Simulation summary

Crystal & Symmetry & System & Functional & Computed band gap [eV] & measured \\
\hline
MgBe4S5 & C2 & - & r2SCAN meta-GGA & 3.62 & - \\
CTi3O8 & P3m1 & - & r2SCAN meta-GGA & 3.24 & - \\
Tc$_{4}$AlSi$_{3}$ & No. 139 & - & r2SCAN meta-GGA & 0.00 & - \\
Li$_{4}$CaP$_{2}$ & No. 166 & - & HSE06 hybrid DFT & 1.72 & - \\
LiCaP & P63/mmc & - & r2SCAN meta-GGA & 1.54 & - \\
barium cadmium tantalate & No. 164 & - & HSE06 hybrid DFT & 5.16 & - \\
TiWNi2 & P4/mmm & - & revPBE & 0.00 & - \\
SrMgGe & No. 62 & - & r2SCAN+rVV10 & 0.27 & - \\
LaCr$_{3}$O$_{6}$ & No. 12 & - & r2SCAN+U & 3.00 & - \\
Ca2FeTaO6 & P21/c & - & r2SCAN+U & 2.71 & - \\
In$_{2}$TeCl$_{6}$ & No. 225 & - & r2SCAN+rVV10 & 2.58 & - \\
zinc blende cadmium sulphide & - & (001) biaxial strain, ε = +2.4% & GLLB-SC & 2.18 & unstrained CdS (sphalerite, F-43m): band gap 2.42 eV (298 K) \\